crystal  space group  theory  result
Ba₂PuSbO₆  #87  r²SCAN  atomic volume 15.7 Å3/atom
CaScFe2Si2C  Cm  r²SCAN  N(EF) 0.34 per eV per atom
USiSe  #139  r²SCAN  absolute local spin moment on U including SOC 1.80 μB; net spin moment with SOC 1.89 μB per formula unit
Sc₃Fe₄Si₄  #71  r²SCAN  logarithmic volume derivative of the magnetic moment 1.22; bulk modulus of elasticity 121 GPa